Calculated properties

Hf3Nb2B6 in Cmmm by r2SCAN meta-GGA → volume of the conventional unit cell 253.2 Å³, number of atoms in the cell 22
RbAuCl4 in C2/c, no. 15 by rev-vdW-DF2 → volume of the conventional unit cell (24 atoms) 687.8 Å³
ordered Mg0.25Zn0.75O in Cm, no. 8 by DFT (PBE) → volume of the conventional unit cell 196.6 Å³, number of atoms in the cell 16
pyrite-type RhTe2 by DFT (PBE) → volume of the conventional unit cell 281.1 Å³, number of formula units Z 4
CuScGaC2 in P-4m2, no. 115 by SevenNet-0 (machine-learned potential) → volume of the conventional unit cell (Z = 1) 66.87 Å³
BaGeCO in P3m1, no. 156 by r²SCAN+rVV10 → volume of the conventional unit cell 80.96 Å³, number of formula units Z 1
Cs2Li2USe4 in C2/m, no. 12 by r²SCAN+rVV10 → volume of the conventional unit cell 523.4 Å³, number of atoms in the cell 18, volume per atom 29.08 Å³
Gd2S3 in P4_2/nmc, no. 137 by DFT (PBE) → volume of the conventional unit cell (10 atoms) 231.6 Å³, volume per atom 23.16 Å³
La3Te2S in P-3m1, no. 164 by DFT (PBEsol) → volume of the conventional unit cell (6 atoms) 178.2 Å³
PbO2 in I4_1/amd, no. 141 by optPBE-vdW → volume of the conventional unit cell (Z = 4) 203.2 Å³
FePd3Ni4 in I4/mmm by HSE06 hybrid DFT → volume of the conventional unit cell (Z = 2) 211.1 Å³
ScSbSTe2 in Imm2, no. 44 by SevenNet-l3i5 (machine-learned potential) → volume of the conventional unit cell (Z = 4) 621.8 Å³, volume per atom 31.09 Å³